TaNi3 [P21/m]; DFT (r2SCAN); permittivity at 633 nm (ε1): 12; permittivity at 633 nm (ε2): 30
Ba2Ge3Zn [Fmmm]; DFT (r2SCAN); permittivity at 633 nm (ε1): 9.0; permittivity at 633 nm (ε2): 13
BaPtSi3 [I4mm]; DFT (r2SCAN); permittivity at 633 nm (ε1): -0.71; permittivity at 633 nm (ε2): 11
AuLa2N [Pnma]; r2SCAN+rVV10; permittivity at 633 nm (ε1): 0.18; permittivity at 633 nm (ε2): 5.8
OsSi [Pm-3m]; DFT (r2SCAN); permittivity at 633 nm (ε1): 8.7; permittivity at 633 nm (ε2): 4.0
Ca3Ga3Pt2 [Cmcm]; DFT (r2SCAN); permittivity at 633 nm (ε1): -3.3; permittivity at 633 nm (ε2): 11
Sn3AsTeS [P21/m]; r2SCAN+rVV10; permittivity at 633 nm (ε1): 4.1; permittivity at 633 nm (ε2): 18
YRhPdZn [F-43m]; DFT (r2SCAN); permittivity at 633 nm (ε1): -6.2; permittivity at 633 nm (ε2): 17
platinum(II,IV) oxide (Pt3O4) [Pm-3n]; DFT (r2SCAN); permittivity at 633 nm (ε1): 1.6; permittivity at 633 nm (ε2): 3.2
BaIr2Ga2 [Fddd]; DFT (r2SCAN); permittivity at 633 nm (ε1): 5.1; permittivity at 633 nm (ε2): 17
La3Ni3Sb4 [I-43d]; DFT (r2SCAN); permittivity at 633 nm (ε1): 9.9; permittivity at 633 nm (ε2): 14
CeCoOs [Imma]; DFT (r2SCAN); permittivity at 633 nm (ε1): 0.51; permittivity at 633 nm (ε2): 32